First-principles data

FeRhSe2 [P-4m2] was studied in r²SCAN+D3(BJ), where its cell volume V equals 76.42 Å³ and its number of atoms in the cell equals 4.

Within r²SCAN, V6AlGa [P-4m2] is found to have a cell volume V of 218.0 Å³ and a number of atoms in the cell of 16.

Within r²SCAN, LaCuZrN2 [P21/m] is found to have a cell volume V of 429.0 Å³, a number of formula units Z of 6 and a volume per atom of 14.30 Å³.

Within PBEsol+D3(BJ), Sr2SSe [P4/mmm, No. 123] is found to have a cell volume V (4 atoms) of 109.1 Å³.

Within r²SCAN, Sn2SiGe3Se12 [P1] is found to have a cell volume V of 520.4 Å³ and a number of atoms in the cell of 18.

Within MACE-MPA-0 (machine-learned potential), MgZnTe2 [R3m] is found to have a cell volume V (hexagonal axes) of 386.7 Å³ and a number of formula units Z of 3.

Within HISS+SOC, PtN2 [Pa-3] is found to have a cell volume V of 107.7 Å³, a number of formula units Z of 4 and a volume per atom of 8.974 Å³.

Ti2ZrBa3O9 [P4/mmm, No. 123] was studied in MACE-MPA-0 (machine-learned potential), where its cell volume V (15 atoms) equals 208.8 Å³ and its volume per atom equals 13.92 Å³.